According to DFT (r2SCAN), Ti3Ni4P4 (Pm) has a unit cell volume (11 atoms) of 143.9 Å³.
At the rVV10 level, Cd2SnBr6 (C2/m) shows a unit cell volume of 563.3 Å³ and a number of formula units Z of 2.